DFT results

In1 O1 Sr3 in Pm-3m, #221 by GGA-PBEsol -> min. optical phonon freq. at Γ (imag. as negative) 83.83 cm^-1, average linear CTE at 300 K 17.47 ppm/°C, Grüneisen parameter at 300 K 1.504, Cp (300 K) 125.30 J/(mol K), entropy (298.15 K) 209.35 J/(mol K)
Nb2 Pd1 W1 in Cmmm, #65 by r²SCAN -> distance to the convex hull 26 meV per atom, cohesive energy (E_coh) 6.41 eV atom⁻¹, density of states at the Fermi energy 0.54 per eV per atom, γ_band 5.12 mJ/(mol K²), ρ 11.99 g/cm3, formation energy per atom including spin-orbit coupling -0.168 eV atom⁻¹
Ba1 Pt10 Y1 in Pmmm, #47 by r²SCAN -> distance to the convex hull 2 meV per atom, cohesive energy (E_coh) 5.90 eV atom⁻¹, density of states at the Fermi energy 0.65 per eV per atom, γ_band 18.4 mJ/(mol K²), ρ 16.1 g/cm3, formation energy per atom including spin-orbit coupling -0.624 eV atom⁻¹
ordered Ba0.5Ca0.5RuO3 in Pmn2_1, #31 by PBEsol+DMFT -> Sommerfeld constant 31.195 mJ/(mol K²)
ordered InP0.25As0.75 in Pm, #6 by GGA-PBEsol -> min. optical phonon freq. at Γ (imag. as negative) 40.72 cm^-1, average linear CTE at 300 K 5.036 ppm/°C, Grüneisen parameter at 300 K 0.614, Cp (300 K) 47.16 J/(mol K), entropy (298.15 K) 74.70 J/(mol K)
Cu2 La1 Mg1 in P6_3/mmc, #194 by GGA-PBEsol -> min. optical phonon freq. at Γ (imag. as negative) 58.91 cm^-1, average linear CTE at 300 K 16.52 ppm/°C, Grüneisen parameter at 300 K 1.597, Cp (300 K) 100.44 J/(mol K), entropy (298.15 K) 163.68 J/(mol K)
Ir2 Nb1 Sr1 Ti1 in I-4m2, #119 by r²SCAN -> distance to the convex hull 26 meV per atom, cohesive energy (E_coh) 6.05 eV atom⁻¹, density of states at the Fermi energy 0.63 per eV per atom, γ_band 7.40 mJ/(mol K²), ρ 9.81 g/cm3, formation energy per atom including spin-orbit coupling -0.618 eV atom⁻¹
Au1 O4 Sb1 in C2/c, #15 by PET-OMAD-S (machine-learned potential) -> min. optical phonon freq. at Γ (imag. as negative) 88.86 cm^-1, average linear CTE at 300 K 8.719 ppm/°C, Grüneisen parameter at 300 K 0.482, Cp (300 K) 113.70 J/(mol K), entropy (298.15 K) 126.60 J/(mol K)
C3 Ca2 Fe2 in C2/m, #12 by r²SCAN -> distance to the convex hull 200 meV per atom, cohesive energy (E_coh) 5.19 eV atom⁻¹, density of states at the Fermi energy 0.31 per eV per atom, γ_band 5.18 mJ/(mol K²), ρ 4.32 g/cm3
Al1 In1 Mo1 O6 in P4_2nm, #102 by r²SCAN -> vibrational entropy at 50 K 6.3 J/(mol K), vibrational entropy at 100 K 29.7 J/(mol K), vibrational entropy at 200 K 89.1 J/(mol K), vibrational entropy at 298 K 146.7 J/(mol K), vibrational entropy at 600 K 277.2 J/(mol K), vibrational entropy at 1000 K 385.2 J/(mol K)
ordered Sc2Se2.5S0.5 in C2/m, #12 by r²SCAN -> distance to the convex hull 91 meV per atom, cohesive energy (E_coh) 5.09 eV atom⁻¹, density of states at the Fermi energy 0.04 per eV per atom, γ_band 0.45 mJ/(mol K²), ρ 4.23 g/cm3
As1 Co1 Zr2 in Amm2, #38 by r²SCAN -> distance to the convex hull 39 meV per atom, cohesive energy (E_coh) 5.55 eV atom⁻¹, density of states at the Fermi energy 0.45 per eV per atom, γ_band 4.24 mJ/(mol K²), ρ 7.37 g/cm3
Pt9 Sb1 Si2 in P4/mmm, #123 by r²SCAN -> distance to the convex hull 262 meV per atom, cohesive energy (E_coh) 5.48 eV atom⁻¹, density of states at the Fermi energy 0.49 per eV per atom, γ_band 13.9 mJ/(mol K²), ρ 17.48 g/cm3, formation energy per atom including spin-orbit coupling -0.202 eV atom⁻¹
Ca2 Cl1 O4 V1 in Pbcm, #57 by r²SCAN -> heat capacity C_v at 50 K 28.8 J/(mol K), heat capacity C_v at 100 K 80.0 J/(mol K), heat capacity C_v at 200 K 133.6 J/(mol K), heat capacity C_v at 298 K 157.6 J/(mol K), heat capacity C_v at 600 K 184.8 J/(mol K), heat capacity C_v at 1000 K 193.6 J/(mol K)
F1 O3 Ti1 Y1 in C2/m, #12 by r²SCAN -> vibrational entropy at 50 K 6.6 J/(mol K), vibrational entropy at 100 K 27.0 J/(mol K), vibrational entropy at 200 K 75.0 J/(mol K), vibrational entropy at 298 K 117.0 J/(mol K), vibrational entropy at 600 K 207.6 J/(mol K), vibrational entropy at 1000 K 280.2 J/(mol K)
(001)-oriented Al12 V1 surface in Im-3, #204, 11.3 Å slab by PBEsol+DMFT -> Sommerfeld constant 19.12 mJ/(mol K²)
Al5 Co1 Cu4 in P4/mmm, #123, same cell size and shape as Ir4CoAl5 by PBEsol+DMFT -> Sommerfeld constant 10.69 mJ/(mol K²)
Pt3 S4 Se6 V2 in P3m1, #156, under biaxial strain of +0.75% in the (0001) plane by PBEsol+DMFT -> Sommerfeld constant 128.41 mJ/(mol K²)
Ag1 Ca2 O8 Rh3 in R3m, #160 by r²SCAN -> heat capacity C_v at 50 K 41 J/(mol K), heat capacity C_v at 100 K 102 J/(mol K), heat capacity C_v at 200 K 210 J/(mol K), heat capacity C_v at 298 K 269 J/(mol K), heat capacity C_v at 600 K 326 J/(mol K), heat capacity C_v at 1000 K 340 J/(mol K)
Ca3 Ga2 Pd1 in Pnma, #62 by r²SCAN -> distance to the convex hull 58 meV per atom, cohesive energy (E_coh) 3.24 eV atom⁻¹, density of states at the Fermi energy 0.64 per eV per atom, γ_band 9.06 mJ/(mol K²), ρ 3.90 g/cm3
Ba3 Pd4 Sn2 in C2/m, #12 by r²SCAN -> distance to the convex hull 46 meV per atom, cohesive energy (E_coh) 3.95 eV atom⁻¹, density of states at the Fermi energy 0.62 per eV per atom, γ_band 13.23 mJ/(mol K²), ρ 7.26 g/cm3, formation energy per atom including spin-orbit coupling -0.720 eV atom⁻¹
O5 Sc2 Ti1 in Cmc2_1, #36 by r²SCAN -> heat capacity C_v at 50 K 12.0 J/(mol K), heat capacity C_v at 100 K 48.8 J/(mol K), heat capacity C_v at 200 K 113.6 J/(mol K), heat capacity C_v at 298 K 148.0 J/(mol K), heat capacity C_v at 600 K 183.2 J/(mol K), heat capacity C_v at 1000 K 193.6 J/(mol K)
C1 Hf3 N3 Ti1 in Pmm2, #25 by PBEsol+DMFT -> Sommerfeld constant 6.408 mJ/(mol K²)
Ca1 Pt3 Si2 in C2/m, #12 by r²SCAN -> distance to the convex hull 1 meV per atom, cohesive energy (E_coh) 5.73 eV atom⁻¹, density of states at the Fermi energy 0.34 per eV per atom, γ_band 4.74 mJ/(mol K²), ρ 11.24 g/cm3, formation energy per atom including spin-orbit coupling -0.963 eV atom⁻¹